Ti₄NbN₅ (space group I4/mmm) / SCAN+rVV10 (remark: doubtful: it includes the strain energy of another functional's geometry) / E_form -1.87 eV/atom
C2H2K2N8O5 (space group Pnna) / r2SCAN+rVV10 / E_form -0.35 eV/atom
CaNb₂O₆ (space group Pbcn), 300 K / r2SCAN / median heat-carrier MFP 19 nm / thermal-conductivity-weighted median phonon group velocity 2.9 km s⁻¹ / median heat-carrier lifetime 6.4 ps
RbAtBr2 (space group R-3m) / r2SCAN+rVV10 / average Bader volume per Rb atom 29.0 Å³ / average Bader volume per At atom 53.9 Å³ / average Bader volume per Br atom 42.1 Å³
Cr4Mn2Zn3C3 (space group C2/c) / r2SCAN / magnetisation μ0M 0.48 T / spin polarization P at the Fermi energy 57 %
RbTlCO₃ (space group C2/m) / r2SCAN shifted to the HSE06 gap / direct-transition absorption onset at α = 1 × 10⁴ cm⁻¹ 3.86 eV / calculated onset–gap separation (E_onset − E_gap) 0.04 eV / direct-transition absorption onset at α = 10 × 10⁴ cm⁻¹ 4.83 eV / α_direct at λ = 589 nm 0.00 per μm / ideal solar cell efficiency η (thickness L = 0.5 μm, direct absorption) 0.1 %
Fe2TiSn (space group P4/mmm) / r2SCAN / spectral reflectance R(λ) at 450 nm 44 % / spectral reflectance R(λ) at 550 nm 53 % / spectral reflectance R(λ) at 633 nm 57 % / spectral reflectance R(λ) at 650 nm 58 %
AgZnGaAl₂ (space group I4mm) / r2SCAN-L / density of states within about 0.2 eV of the Fermi energy 0.251 states/eV per atom
Cu₆Zn₆Al (space group Fmm2) / r2SCAN / RMS Fermi velocity vF,rms 9.89 10⁵ m/s
Na3CePa2Se6 (space group C2/m) / r2SCAN+rVV10 / mean atomic volume 26.3 Å³ per atom
Sc2CO (space group Pmmn) / r2SCAN / average partial charge on scandium by Bader partitioning 1.81 e / average partial charge on carbon by Bader partitioning -2.13 e / average partial charge on oxygen by Bader partitioning -1.49 e
BiSb (space group Pnma) / r2SCAN / bulk modulus B 21 GPa
CrNbF₆ (space group I4/mmm), (001) surface, F termination above CrNbF₄ / r2SCAN+U / outward displacement of the outermost F atoms relative to the slab centre -0.04 Å
Ti₃NiPd₂ (space group Cmmm) / r2SCAN / Weiss temperature θW 233 K
amorphous ZnO-SnO₂ (molar ratio 59:41) / r2SCAN+rVV10 (remark: a learned potential made the glass) / volumetric mass density 6.145 g cm⁻³ / Young's modulus (Y) 110.284 GPa / average cation coordination number 4.968 / average bond distance 2.027 Å / energy of formation ΔEf -1.668 eV/atom
Ni₂FePdO₆ (space group R3), 300 K / r2SCAN+U / median heat-carrier MFP 64 nm / thermal-conductivity-weighted median phonon group velocity 3.5 km s⁻¹ / median heat-carrier lifetime 17 ps
CsPbScI6 (space group P312) / r2SCAN+rVV10 shifted to the HSE06 gap / n∞ 2.03 / high-frequency dielectric constant ε∞ 4.11 / real refractive index (589 nm) 2.14 / long-wavelength refractive-index anisotropy 0.080 / birefringence Δn at 589 nm 0.119 / Abbe number (νd) 11
MgTi2O4 (space group P1) / r2SCAN+U / average Bader volume per Mg atom 5.0 Å³ / average Bader volume per Ti atom 8.3 Å³ / average Bader volume per O atom 14.1 Å³
Fe3Al4 (space group I4/mmm) / r2SCAN / shear elastic modulus 92.9 GPa / Young's modulus (Y) 228 GPa / transverse contraction ratio 0.23 / ρ_calc 5.14 g cm⁻³ / bulk modulus 140 GPa / elastic anisotropy index Aᵁ 1.2
ZrZnAl2 (space group P4/mmm) / r2SCAN / CIELAB lightness L* 76 / CIE a* -3 / CIELAB b* -2 / chroma C* 3
GaGeS (space group R-3m) / r2SCAN+rVV10 / main component Vzz of the EFG tensor at Ga -7.01 ×10²¹ V/m² / η of the EFG at Ga 0.00 / size of the Ga NMR quadrupolar coupling CQ 29.0 MHz / highest NQR transition frequency for Ga 14.5 MHz / main component Vzz of the EFG tensor at Ge 1.66 ×10²¹ V/m² / η of the EFG at Ge 0.00
Hg₂Ge₂As₃P (space group C2) / MACE-MPA-0 (machine-learned potential) (remark: without LO-TO splitting) / highest optical phonon frequency at Γ 289 cm⁻¹
TbRhSb (space group Pnma) / r2SCAN / plasma frequency ωp 3.52 eV / root-mean-square Fermi velocity 4.67 ×10⁵ m/s / product of resistivity and mean free path 19.5 ×10⁻¹⁶ Ω m² / smallest intraband plasma frequency 2.72 eV / maximum Drude plasma frequency 4.45 eV / best-axis ρλ 12.0 ×10⁻¹⁶ Ω m²
PtCo₂Al (space group I-4m2) / PBEsol / stiffness matrix element C12 172.2 GPa / stiffness matrix element C13 190.6 GPa / stiffness matrix element C33 276.5 GPa / stiffness matrix element C44 102.4 GPa / largest atomic spin magnetic moment 1.521 μ_B / Poisson's ratio (Voigt–Reuss–Hill average) 0.342
Y₄Pd₁₅Bi (space group P4/mmm) / r2SCAN / yttrium 4d density of states at the Fermi energy per eV per yttrium atom 0.26 / palladium 4d density of states at the Fermi energy per eV per palladium atom 0.11 / bismuth 6s density of states at the Fermi energy per eV per bismuth atom 0.019 / bismuth 6p density of states at the Fermi energy per eV per bismuth atom 0.35
Ba₂Pd₄AgGa₃ (space group P-4m2) / r2SCAN / average Bader volume per Ba atom 25.0 Å³ / average Bader volume per Pd atom 23.0 Å³ / average Bader volume per Ag atom 20.8 Å³ / average Bader volume per Ga atom 17.6 Å³
Gd5Sn3O (space group I4/mcm) / r2SCAN / magnetisation μ0M 1.86 T / spin polarization P at the Fermi energy 98 %
BiSb₇ (space group Pm) / r2SCAN+rVV10 / mean atomic volume 31.4 Å³ per atom
Cu₅Zn₄Te₃O₁₈ (space group C2/c) / r2SCAN / elastic constant C11 187 GPa / elastic constant C12 104 GPa / elastic constant C13 82.4 GPa / elastic constant C22 267 GPa / elastic constant C23 102 GPa / elastic constant C33 207 GPa
Cu₂ZnSnSe₃S (space group P1), (1-10) surface, CuSe termination above ZnSe, from the bulk band edges / r2SCAN / surface electron affinity χ 5.32 eV
Zn3GaB6PO12 (space group R3m), holes / r2SCAN+SOC / maximum power factor per unit relaxation time (PF/τ) at 300 K 26 ×10¹⁰ W/(m K² s) / maximum power factor per unit relaxation time (PF/τ) at 600 K 28 ×10¹⁰ W/(m K² s) / maximum power factor per unit relaxation time (PF/τ) at 900 K 23 ×10¹⁰ W/(m K² s)
NiPdSi (space group P-62m) / r2SCAN / interband part of Im ε(ω) at a photon energy of 3 eV 14 / interband part of Im ε(ω) at a photon energy of 5 eV 7.4